1. Zr3Ge (P42/n): r2SCAN unit-cell volume (32 atoms) 675.5 Å³
2. galena (PbS) (Fm-3m): optB86b-vdW unit-cell volume 210.2 Å³, number of atoms in the cell 8
3. Li<sub>3</sub>Ir (Fm-3m): r2SCAN unit-cell volume (16 atoms) 208.0 Å³
4. K<sub>2</sub>TaNbO<sub>6</sub> (Pmm2): PBE unit-cell volume 132.2 Å³, number of atoms in the cell 10
5. ScAlO<sub>3</sub> (scandium aluminate) (R3c): PBE unit-cell volume (hexagonal axes) 300.9 Å³, number of formula units Z 6, volume per atom 10.03 Å³
6. Bi2SbGaSe6 (R3m): r2SCAN+D3(BJ)-ATM unit-cell volume (hexagonal axes) 805.9 Å³, number of atoms in the cell 30
7. Ca<sub>2</sub>RhCuGa (Imm2): LDA unit-cell volume 192.4 Å³, number of atoms in the cell 10, volume per atom 19.24 Å³
8. InGa2BSb4 (P-4m2): MACE-MPA-0 (machine-learned potential) unit-cell volume (8 atoms) 223.2 Å³
9. BaAu<sub>2</sub>SiTe<sub>3</sub>Se (P1): PBEsol unit-cell volume (8 atoms) 238.6 Å³, volume per atom 29.82 Å³
10. Al<sub>6</sub>SbAsTe<sub>4</sub> (C2/m): HISS unit-cell volume 552.0 Å³, number of formula units Z 2
11. Pb<sub>3</sub>Zn<sub>2</sub>Te<sub>5</sub> (I-4m2): PBEsol unit-cell volume (20 atoms) 752.9 Å³, volume per atom 37.64 Å³
12. Sr<sub>3</sub>MoN<sub>4</sub> (C2/c): HSE06 unit-cell volume (Z = 12) 1796 Å³
13. SnPb<sub>2</sub>Ge<sub>3</sub> (I-4m2): PBE unit-cell volume 390.2 Å³, number of atoms in the cell 12, volume per atom 32.52 Å³
14. Cu<sub>2</sub>TlS<sub>2</sub> (I4/mmm): LDA unit-cell volume (Z = 2) 177.2 Å³
15. TaNiAl<sub>2</sub> (I4/mmm): PBE unit-cell volume (8 atoms) 118.7 Å³
16. BaHgSn (P6<sub>3</sub>/mmc): r2SCAN unit-cell volume (Z = 2) 205.4 Å³
17. BiTiSbO<sub>6</sub> (P-31c): r2SCAN unit-cell volume (Z = 2) 235.1 Å³, volume per atom 13.06 Å³
18. K<sub>2</sub>NaSb (F-43m): PBEsol unit-cell volume 519.2 Å³, number of formula units Z 4
19. AgTaS<sub>2</sub> (R3m): r2SCAN unit-cell volume (hexagonal axes) 217.6 Å³, number of formula units Z 3
20. MoTaSe4 (P-6m2): r2SCAN+D3(BJ) unit-cell volume 127.8 Å³, number of formula units Z 1
21. MgZnO2 (R3m): PBEsol unit-cell volume (hexagonal axes) 142.0 Å³, number of formula units Z 3, volume per atom 11.83 Å³
22. BaGd2Se3 (P-3m1): LDA+U (remark: not the ground state) unit-cell volume 156.9 Å³, number of atoms in the cell 6
23. HfTiO<sub>4</sub> (hafnium titanate) (Pmmm): PET-MAD-S 1.6 (machine-learned potential) unit-cell volume 138.4 Å³, number of atoms in the cell 12, volume per atom 11.53 Å³
24. AlInN<sub>2</sub> (Pmc2<sub>1</sub>): PBEsol unit-cell volume (8 atoms) 102.0 Å³
25. Hf<sub>2</sub>WPt (Cmmm): HSEsol unit-cell volume 141.9 Å³, number of formula units Z 2
26. Cs3Fe4(PO4)4 (Pm): r2SCAN unit-cell volume 477.1 Å³, number of formula units Z 1
27. ScTaO<sub>4</sub> (scandium tantalate) (P2<sub>1</sub>/c): PBEsol unit-cell volume (12 atoms) 141.9 Å³, volume per atom 11.82 Å³
28. TiMo3S4Se2Te2 (Cm): rVV10 unit-cell volume (Z = 2) 514.8 Å³, volume per atom 21.45 Å³
29. β-Y<sub>2</sub>NCl<sub>3</sub> (C2/m): r2SCAN+D3(BJ)-ATM unit-cell volume (24 atoms) 536.1 Å³, volume per atom 22.34 Å³
30. NaBiCl6 (R-3m): BEEF-vdW unit-cell volume (hexagonal axes, Z = 3) 851.2 Å³, volume per atom 35.47 Å³
31. MgCd<sub>3</sub>Se<sub>3</sub>Te (P3m1): PBEsol unit-cell volume 233.3 Å³, number of formula units Z 1
32. Ba<sub>2</sub>BiInO<sub>6</sub> (R-3): r2SCAN unit-cell volume (hexagonal axes) 454.8 Å³, number of atoms in the cell 30